{"compound": "Ga2SnGeS6", "space_group": "Fdd2", "method": "HSE", "unit cell volume [Å³]": 3965, "number of atoms in the cell": 160}